Crystal, Symmetry, Case, Method, Remark, Result, measured
Mg7Zr2S11, Immm, -, GGA-PBEsol, -, density ρ 3.02 g/cm^3, -
Mg4Ag4Sb3As, "P-43m, no. 215", -, PET-OMAD-S (machine-learned potential), -, volume 21.9 Å³ per atom, -
LiGaAl, I4mm, -, r²SCAN, -, volume 16.4 Å³ per atom, -
magnesium titanium rhodium boride (MgTiRh6B), "F-43m, no. 216", -, r²SCAN, -, bulk elastic modulus 226 GPa, -
3C-SiC, F-43m, "+2% uniaxial strain along [001], other dimensions held", GGA-PBEsol, -, calculated smallest direct gap 4.417 eV, "unstrained SiC (3C, F-43m): smallest direct gap = 5.8 eV (X5v-X1c critical point transition, assigned with band calculation, reflectivity)"
sodium beryllium fluoride (NaBeF3), "Cc, no. 9", -, HSE, -, calculated min. direct gap 9.62 eV, -
Lu3Mn3Ga2Si, P-62m, -, r²SCAN, -, density ρ 8.44 g/cm^3; formation energy ΔE_cp relative to the most competing phases 3 meV atom⁻¹; cohesive energy of the solid 4.20 eV/atom; electronic density of states at the Fermi level N(E_F) 0.42 per eV per atom, -
manganese osmium phosphide (MnOsP), "P-6, no. 174", -, r²SCAN, -, density ρ 11.33 g/cm^3; formation energy ΔE_cp relative to the most competing phases 47 meV atom⁻¹; cohesive energy of the solid 5.34 eV/atom; electronic density of states at the Fermi level N(E_F) 0.34 per eV per atom, -
uranium rhenium boride (URe4B4), "P4_2/nmc, no. 137", -, r²SCAN, -, volume 12.0 Å³ per atom, -
calcium cadmium antimonide (Ca2CdSb2), "Cmc2_1, no. 36", -, HSE, -, calculated min. direct gap 1.04 eV, -
MgO, Fm-3m, +1.2% biaxial strain in the (001) plane, GGA-PBEsol, -, wavenumber of the lowest-lying optical phonon at the Brillouin zone centre (negative if imaginary) 348.6 cm^-1, -
fcc NiH, -, -, r²SCAN, -, density of states within about 0.4 eV of the Fermi energy 0.454 states/eV per atom, -
indium gallium sulfide (In3GaS4), "Cm, no. 8", -, HSE06@PBE, -, calculated smallest direct gap 1.538 eV, -
beta-PbF2, -, -, LDA, -, wavenumber of the lowest-lying optical phonon at the Brillouin zone centre (negative if imaginary) 121.4 cm^-1, -
CuGaBr2Cl2, "C2, no. 5", -, r2SCAN+D4, -, magnetization M 0.00 μ_B/atom, -
cadmium indium chloride (CdIn2Cl4), "I4/mmm, no. 139", -, r2SCAN+rVV10, -, formation energy per atom -1.13 eV/atom, -
ZrMnCoRh intermetallic, "F-43m, no. 216", -, r²SCAN, -, density ρ 8.41 g/cm^3; cohesive energy of the solid 5.27 eV/atom; electronic density of states at the Fermi level N(E_F) 0.40 per eV per atom, -
beta-NaN3, -, biaxially strained by -1.6% in the (0001) plane, LDA, -, volume 13.1 Å³ per atom, -
Ti5ZnBi3 intermetallic, "P6_3/mcm, no. 193", -, "PBEsol, at 300 K with vibrations", -, atomic volume at 300 K with phonon contributions (PBEsol) 18.65 Å³ per atom, -
BiTeBr, "P3m1, no. 156", -, vdW-DF-cx, -, density ρ 6.73 g/cm^3, density = 6.65 g/cm³
SnSe–SnS alloy (35% SnS) doped with Na to 10^19.86 cm⁻³ and grown at 510 °C at anion share 1, -, -, HSE (33% exact exchange) defect energies in mass action, "in holes, at the solubility limit", doping limit in cm⁻³ (log10) 19.70, -
ZnCN2, I-4m2, -, a fit to the RPA's screening (on r2SCAN's bands), -, screening wave vector 1.33 Å⁻¹, -
Al5SbAs4, "Imm2, no. 44", -, r2SCAN+rVV10, -, formation energy per atom -0.52 eV/atom, -
Ba6N3HI2, "P-3m1, no. 164", -, G0W0 with spin-orbit coupling, -, calculated electronic band gap 2.07 eV, -